DFT results

CaLa₃Mg₅ (P6̄m2)
functional: r2SCAN meta-GGA
net moment: 0.00 μB/formula unit

IrRuO₃ (Pm3̄m)
functional: DFT (PBEsol)
remark: doubtful: two programs disagree under PBEsol; another spin order may be lower
net moment: 1.63 μB/formula unit

LuCrAsS (P4/nmm)
functional: DFT (PBE)
net moment: 0.00 μB/formula unit

Co3Cu4 (Imm2)
functional: BLYP
remark: another spin order may be lower
net moment: 4.68 μB/formula unit

RbLi₂NbS₄ (I4̄2m)
functional: r2SCAN meta-GGA
net moment: 0.00 μB/formula unit

AcPd2As2 (I4/mmm)
functional: r2SCAN meta-GGA
net moment: 0.00 μB/formula unit

Ni2InGaO5 (C2/m)
functional: r2SCAN+U
remark: the magnetic order is undecided
net moment: 2.00 μB/formula unit

manganese bismuth (MnBi) (P6₃/mmc)
functional: DFT (PBEsol)
net moment: 3.34 μB/formula unit

Cr3Si (Pm-3n)
functional: HSEsol
remark: in its own antiferromagnetic order
net moment: 0.00 μB/formula unit

Mg₄ZrPt₅ (P4/mmm)
functional: r2SCAN meta-GGA
net moment: 0.00 μB/formula unit

NbFe₄Al₅ (C2/m)
functional: r2SCAN meta-GGA
net moment: 0.00 μB/formula unit

KNiGaF6 (P312)
functional: r2SCAN meta-GGA
net moment: 2.00 μB/formula unit

Cs2K4Ni2O5 (P42/mnm)
functional: r2SCAN meta-GGA
net moment: 0.00 μB/formula unit

Nb₅V₃S₂₀ (Cm)
functional: r2SCAN+rVV10
net moment: 0.00 μB/formula unit

Fe₂Co₃ (R3̄m)
functional: r2SCAN meta-GGA
remark: not the ground state
net moment: 10.59 μB/formula unit

CuNb2O6 (P42/mnm)
functional: DFT (PBEsol)
net moment: 1.00 μB/formula unit